Simulation summary

Formula	Symmetry	Theory	Result
chalcopyrite magnesium germanium phosphide	-	PBEsol+D3(BJ)	cell volume 342.8 Å³; number of atoms in the cell 16
Fe2BiAlO6	R3, no. 146	MACE-MPA-0 (machine-learned potential)	unit cell volume (hexagonal axes, 30 atoms) 344.8 Å³
Nb3N4	Pm-3m, no. 221	r²SCAN	conventional cell volume 78.89 Å³; number of formula units Z 1
Ba2ScBiO6	R-3	mBEEF	cell volume (hexagonal axes) 448.7 Å³; number of formula units Z 3
Al4Ag	R-3m, no. 166	r²SCAN	unit cell volume (hexagonal axes) 242.7 Å³; number of formula units Z 3
SnGe2	C2/m	r²SCAN	cell volume V 320.3 Å³; number of atoms in the cell 12
Al2Ni	C2/m, no. 12	EAM (force field)	unit cell volume (12 atoms) 155.4 Å³; volume per atom 12.95 Å³
ordered Sn0.3125Ge0.6875	Pm, no. 6	r²SCAN+rVV10	unit cell volume (16 atoms) 422.2 Å³
GaCaP	P4/nmm, no. 129	HSE06	volume of the unit cell (6 atoms) 141.9 Å³; volume per atom 23.65 Å³
GaLuO3	R-3c, no. 167	r²SCAN	volume of the unit cell (hexagonal axes) 321.5 Å³; number of atoms in the cell 30
Nb2TaN3	P-6m2	PBEsol	unit-cell volume (12 atoms) 125.2 Å³
SnRuNb6	Pm-3, no. 200	PET-MAD-S 1.6 (machine-learned potential)	cell volume 142.8 Å³; number of formula units Z 1; volume per atom 17.85 Å³
Ni5Cs6F16	Cmce, no. 64	r²SCAN+U	cell volume (Z = 4) 1929 Å³
Y5AuAl4	P4/mmm	r²SCAN	conventional cell volume (Z = 1) 234.1 Å³
ZnO	R3m	PET-MAD-S 1.6 (machine-learned potential)	unit cell volume (hexagonal axes, 18 atoms) 212.4 Å³
Nb2TiMg	P4/nmm, no. 129	r²SCAN	cell volume V (80 atoms) 1521 Å³
hafnium monosilicide	Cmcm, no. 63	MS-B86bl	volume of the unit cell (Z = 4) 134.9 Å³; volume per atom 16.86 Å³
Sr3SSe2	Immm	PET-OMAD-S (machine-learned potential)	cell volume 344.2 Å³; number of atoms in the cell 12
hafnium dioxide	P4_2/nmc, no. 137	PBEsol	conventional cell volume (6 atoms) 65.37 Å³; volume per atom 10.90 Å³
Ga4PdRh2Sr	R-3m, no. 166	r²SCAN	unit cell volume (hexagonal axes, Z = 3) 434.2 Å³; volume per atom 18.09 Å³
WZr6N8	Fm-3m, no. 225	r²SCAN	unit cell volume (60 atoms) 739.8 Å³; volume per atom 12.33 Å³
ordered WS1.5Te0.5	P3m1, no. 156	PBE+D3(BJ)	cell volume 113.4 Å³; number of atoms in the cell 6; volume per atom 18.90 Å³
trichromium silicide	Pm-3n, no. 223	optB88-vdW	unit cell volume 91.46 Å³; number of formula units Z 2
Ta7Cu3O19	P-1, no. 2	r²SCAN+U	volume of the conventional unit cell (29 atoms) 343.6 Å³
CsHSe	P4/nmm, no. 129	r²SCAN	unit cell volume (6 atoms) 177.7 Å³
PbBrI	P3m1, no. 156	rev-vdW-DF2	volume of the unit cell (Z = 1) 116.8 Å³; volume per atom 38.95 Å³
InCd2KSe4	I-42m, no. 121	r²SCAN	conventional cell volume 493.1 Å³; number of formula units Z 2
Sr3Rh2Sn7	Cmmm	r²SCAN	unit cell volume 637.7 Å³; number of atoms in the cell 24
α-stannous oxide	P4/nmm, no. 129	rev-vdW-DF2	cell volume V (4 atoms) 71.65 Å³; volume per atom 17.91 Å³
Ag3Cd	Pm-3m, no. 221	SOGGA	unit-cell volume (Z = 1) 68.45 Å³
Rb3La2NpS6	C2/m	r²SCAN+rVV10	unit cell volume (Z = 2) 715.4 Å³
Nb2TiC3	P-3m1, no. 164	r²SCAN	volume of the conventional unit cell (6 atoms) 65.40 Å³